Simulation summary

A (110)-oriented surface of cubic Ir2Hf3Y (Fd-3m) was studied in r²SCAN, where its surface formation energy equals 1.55 J m-2.